First-principles data

Pd2PoTe [P-6m2] by r2SCAN with the coupling to phonons => electronic heat capacity coefficient γel (r2SCAN functional) 9.04 mJ/(mol K²)
Ta2NbC3 [Immm] by r2SCAN with the coupling to phonons => electronic heat capacity coefficient γel (r2SCAN functional) 7.87 mJ/(mol K²)